Simulation summary

When Ba2Sn8Bi (space group P-1) is calculated with DFT-r2SCAN, the elastic constant (C11) is 66.4 GPa, the elastic constant (C12) is 29.9 GPa, the elastic constant (C13) is 27.3 GPa, the elastic constant (C22) is 59.0 GPa, the elastic constant (C23) is 28.5 GPa and the elastic constant (C33) is 60.1 GPa. We ran r²SCAN+rVV10 on C$_{4}$H$_{8}$N$_{10}$O$_{2}$ (space group P$\bar{1}$) and found that its elastic constant (C11) is 34.9 GPa, its elastic constant (C12) is 19.6 GPa, its elastic constant (C13) is 34.9 GPa, its elastic constant (C22) is 64.5 GPa, its elastic constant (C23) is 27.4 GPa and its elastic constant (C33) is 72.5 GPa.